First-principles data

Task: estimate the r2SCAN+rVV10 result for ZnSnSbP (space group Cc) (at 300 kelvin).
Answer: median mean free path Λ of thermal energy carriers 180 nm, median group velocity vg of the heat carriers 2.1 km s⁻¹ and κ-weighted median phonon relaxation time 82 ps

Q: What does r2SCAN+rVV10 give for Bi4SnSe7 (space group P-3m1) (at 300 kelvin)?
A: The median mean free path Λ of thermal energy carriers is 22 nm, the median group velocity vg of the heat carriers is 1.4 km s⁻¹ and the κ-weighted median phonon relaxation time is 15 ps.

Task: estimate the r2SCAN result for Ba2CaMgAl2F14 (space group C2/c) (at 600 kelvin).
Answer: median mean free path Λ of thermal energy carriers 5.5 nm, median group velocity vg of the heat carriers 2.3 km s⁻¹ and κ-weighted median phonon relaxation time 2.2 ps

Task: estimate the r2SCAN result for Sr6CdSn(BO3)6 (space group R-3) (at 600 kelvin).
Answer: median mean free path Λ of thermal energy carriers 11 nm, median group velocity vg of the heat carriers 2.9 km s⁻¹ and κ-weighted median phonon relaxation time 2.7 ps

Q: What does r2SCAN+rVV10 give for BaV2O2F8 (space group P-1) (at 600 kelvin)?
A: The median mean free path Λ of thermal energy carriers is 4.0 nm, the median group velocity vg of the heat carriers is 2.3 km s⁻¹ and the κ-weighted median phonon relaxation time is 1.7 ps.

Task: estimate the r2SCAN result for TlSmW2O8 (space group C2/c) (at 300 kelvin).
Answer: median mean free path Λ of thermal energy carriers 5.2 nm, median group velocity vg of the heat carriers 1.6 km s⁻¹ and κ-weighted median phonon relaxation time 4.0 ps

Task: estimate the r2SCAN result for sapphire (aluminium oxide) (at 300 kelvin).
Answer: median mean free path Λ of thermal energy carriers 49 nm, median group velocity vg of the heat carriers 6.1 km s⁻¹ and κ-weighted median phonon relaxation time 6.7 ps

Q: What does r2SCAN+rVV10 give for Sr3Te2S (space group I4/mmm) (at 300 K)?
A: The median mean free path Λ of thermal energy carriers is 24 nm, the median group velocity vg of the heat carriers is 2.0 km s⁻¹ and the κ-weighted median phonon relaxation time is 10 ps.